Compound; Space group; System; Theory; Remark; Result
tetragonal Ti2VPt; P4/mmm, #123; -; r2SCAN with spin–orbit coupling; -; "orbital moments (spins along c, Ti) 0.004 μB; orbital moments (spins along c, V) -0.008 μB; orbital moments (spins along [1 −1 0], Ti) 0.002 μB; orbital moments (spins along [1 −1 0], V) -0.014 μB"
orthorhombic LaAsTe (101)/tetragonal Cu2CdSiTe4 (001) interface; -; -; r2SCAN+rVV10 with HSE06 band edges; -; "valence offset (film less substrate) 0.130 eV; conduction offset (film less substrate) -0.555 eV"
monoclinic Mn2Pd3Al; P2/m, #10; -; r2SCAN meta-GGA; -; energy of formation -0.7 eV per atom
rhombohedral BiTe3; R-3m, #166; -; r2SCAN+rVV10; -; energy of formation -0.1 eV per atom
1T-ZrSe2; -; Br incorporated on the Se sublattice, under the most favorable growth conditions for the defect; r2SCAN+rVV10 with HSE06 band edges; further charges may be stable; formation energy with Fermi level in mid gap -0.28 eV
beta-Ba2TiO4; -; Ti monovacancy; r2SCAN with HSE06 band edges; further charges may be stable; "unpaired electrons (charge +3) 1; unpaired electrons (charge +2) 0.00; unpaired electrons (charge +1) 1; unpaired electrons (charge 0) 0.00; unpaired electrons (charge -2) 0.00; unpaired electrons (charge -3) 1"
GaPO3Se; P1; -; r2SCAN meta-GGA; -; "energy above hull 87 meV/atom; cohesive energy 4.64 eV/atom; density 3.55 g/cm³"
orthorhombic Fe6Ni5Pt; Cmmm, #65; -; r2SCAN meta-GGA; -; net moment 1.8 μB per atom
Fe3CoPd12; P4/mmm; -; r2SCAN meta-GGA; -; "plasma frequency 5.45 eV; rms Fermi velocity 5.33 ×10⁵ m/s; lowest plasma frequency 5.32 eV; highest plasma frequency 5.52 eV"
tetragonal Pd4AuGaP; P4/mmm, #123; -; r2SCAN meta-GGA; metallic, and in good metals electrons carry most of the heat; "bulk over shear modulus 3.68; longitudinal sound speed 4.54 km/s; transverse sound speed 2.03 km/s; mean sound speed 2.29 km/s; Debye temperature 275 K; minimum lattice thermal conductivity 0.78 W/(m K)"
orthorhombic BiSc2AlN4; Pmmm, #47; -; r2SCAN meta-GGA; without LO-TO splitting; top optical phonon 615 cm⁻¹
diamond cubic Si; Fd-3m; As on Si's site next to P on Si's site; r2SCAN meta-GGA; -; binding energy (positive if they attract) (As_Si(+1) + P_Si(+1) → As_Si–P_Si(+2)) -0.78 eV
amorphous IGO (In:Ga = 57:43); -; -; r2SCAN+rVV10; a learned potential made the glass; "density 6.224 g/cm³; Young's modulus 113.633 GPa; mean coordination of the cations 5.150; mean bond length 2.054 Å; formation energy -1.882 eV/atom"
monoclinic La5YSe6; C2/m, #12; -; r2SCAN+rVV10; -; mean interband ε2 from 800 to 2500 nm 4.2
Pmmn TaNi3(100) on F-43m AlAs(110); -; -; r2SCAN+rVV10; -; "shortest distance across 2.31 Å; interface dipole 0.39 eV"
monoclinic HfZr2Ni2Pd2As4; Pm, #6; -; r2SCAN meta-GGA; -; "plasma frequency 0.99 eV; rms Fermi velocity 2.40 ×10⁵ m/s; resistivity times mean free path 127 ×10⁻¹⁶ Ω m²; lowest plasma frequency 0.75 eV; highest plasma frequency 1.14 eV; resistivity times mean free path along best axis 93.2 ×10⁻¹⁶ Ω m²"